According to r2SCAN+U, scaled to measurement, olivine-type CaYGaO4 [#62] has a Mn²⁺ luminescence energy from r2SCAN+U of 2.24 eV.
According to r2SCAN+U, scaled to measurement, MgCl4 [#166] has a Mn²⁺ luminescence energy from r2SCAN+U of 1.89 eV.
At the r2SCAN+U, scaled to measurement level, ZnGeO3 (zinc metagermanate) [#15] shows a Mn²⁺ luminescence energy from r2SCAN+U of 1.87 eV.
According to r2SCAN+U, scaled to measurement, CaScGaO4 [#62] has a Mn²⁺ luminescence energy from r2SCAN+U of 1.62 eV.
At the r2SCAN+U, scaled to measurement level, Ca3Mg3Te2O12 [Ia-3d] shows a Mn²⁺ luminescence energy from r2SCAN+U of 2.25 eV.
According to r2SCAN+U, scaled to measurement, Mg2SCl2 [#164] has a Mn²⁺ luminescence energy from r2SCAN+U of 1.87 eV.
According to r2SCAN+U, scaled to measurement, MgAl2GeN4 [#31] has a Mn²⁺ luminescence energy from r2SCAN+U of 2.17 eV.